Simulation summary

crystal	space group	system	theory	film RI at 365 nm	365 nm k value of the film
Re<sub>2</sub>TaTi	#166	gap: HSE06, wavelength: 365, period: 100, width: 27, height: 150	r2SCAN, with independent particles	4.09	2.72